When C1 Ge1 Si6 [Cm, no. 8] is calculated with HISS, the cell volume V is 276.4 Å³ and the number of formula units Z is 2.
We ran DFT (LDA) on Cs3Ag3Sb2 [R-3m] and found that its cell volume V (hexagonal axes, Z = 3) is 820.0 Å³ and its volume per atom is 34.17 Å³.
We ran rev-vdW-DF2 on Mo3 Se4 Te4 Ti1 [Pm, no. 6] and found that its cell volume V (Z = 1) is 281.0 Å³.
We ran DFT (r2SCAN) on F4 Tc1 [Fdd2, no. 43] and found that its cell volume V (Z = 8) is 533.6 Å³ and its volume per atom is 13.34 Å³.
We ran r2SCANh on cotunnite-type SnCl2 [Pnma] and found that its cell volume V (12 atoms) is 337.1 Å³ and its volume per atom is 28.09 Å³.
When ordered W0.5Mo0.5 [Fd-3m, no. 227] is calculated with DFT (PBEsol), the cell volume V (16 atoms) is 248.2 Å³.
We ran SevenNet-0 (machine-learned potential) on hexagonal La2O3 [P-3m1, no. 164] and found that its cell volume V is 83.08 Å³ and its number of formula units Z is 1.
When Hg2 Mg4 S1 Se5 [Cm, no. 8] is calculated with PET-OMAD-S (machine-learned potential), the cell volume V (Z = 2) is 633.2 Å³.
We ran r2SCAN+rVV10 on Li1 Mn2 P2 Rb1 [P-3m1, no. 164] and found that its cell volume V is 121.9 Å³ and its number of formula units Z is 1.
We ran DFT (r2SCAN) on KCN [P4mm] and found that its cell volume V is 59.55 Å³, its number of formula units Z is 1 and its volume per atom is 19.85 Å³.
When I6 Li2 Pb1 Sn1 [P4/m, no. 83] is calculated with DFT (PBE), the cell volume V (10 atoms) is 448.3 Å³.
We ran DFT (r2SCAN) on ScInO [R-3m] and found that its cell volume V (hexagonal axes, 18 atoms) is 317.3 Å³ and its volume per atom is 17.63 Å³.
When CaIn [Pm-3m] is calculated with DFT (PBE), the cell volume V is 57.96 Å³ and the number of atoms in the cell is 2.
When Al1 As2 Ga1 [P-3m1, no. 164] is calculated with rVV10, the cell volume V is 199.7 Å³ and the number of formula units Z is 2.
When Ga1 S1 Se1 Tl1 [P3m1, no. 156] is calculated with PBE+D4, the cell volume V (Z = 2) is 205.7 Å³.
When Be1 Br2 [P3_121, no. 152] is calculated with DFT (PBE), the cell volume V (Z = 3) is 241.5 Å³.